DFT results

When Ni1 S6 V2 [C2/m, monoclinic] is calculated with rev-vdW-DF2, the conventional cell volume (Z = 2) is 295.8 Å³ and the volume per atom is 16.44 Å³.
We ran SevenNet-l3i5+D3(BJ) (machine-learned potential) on Au1 Na1 O1 Rb2 [P4/mmm, tetragonal] and found that its conventional cell volume (Z = 1) is 140.4 Å³.
When C1 Ge2 N8 Si3 [Pm, monoclinic] is calculated with SevenNet-l3i5 (machine-learned potential), the conventional cell volume is 148.0 Å³, the number of formula units Z is 1 and the volume per atom is 10.57 Å³.
We ran r2SCAN meta-GGA on Co4 Ga3 V1 [I4/mmm, tetragonal] and found that its conventional cell volume (Z = 2) is 187.8 Å³.
We ran r2SCAN meta-GGA on Ba1 Mn1 Si1 [P4mm, tetragonal] and found that its conventional cell volume is 501.1 Å³ and its number of formula units Z is 6.
We ran DFT (PBE) on O4 V1 W1 [I-4m2, tetragonal] and found that its conventional cell volume (12 atoms) is 146.4 Å³.
We ran PBE+D3(BJ) on In1 Nb1 S2 Se2 [P3m1, trigonal] and found that its conventional cell volume (6 atoms) is 126.9 Å³.
We ran revPBE on Mo2 Ta1 Ti1 [Fm-3m, cubic] and found that its conventional cell volume is 265.3 Å³ and its number of atoms in the cell is 16.
When Al4 Ga2 Ge1 La4 Sn1 [Imm2, orthorhombic] is calculated with DFT (PBEsol), the conventional cell volume is 577.0 Å³ and the number of formula units Z is 2.
When O48 Sb16 Te1 W7 [P1, triclinic] is calculated with r2SCANh, the conventional cell volume (72 atoms) is 1009 Å³ and the volume per atom is 14.02 Å³.
When potassium tetrafluoropalladate(II) [C2/m, monoclinic] is calculated with CHGNet 0.3.0+D3(BJ) (machine-learned potential), the conventional cell volume (14 atoms) is 245.0 Å³.
When Ge1 In1 Sb1 Se4 [I-4m2, tetragonal] is calculated with MACE-MPA-0 (machine-learned potential), the conventional cell volume (14 atoms) is 364.0 Å³ and the volume per atom is 26.00 Å³.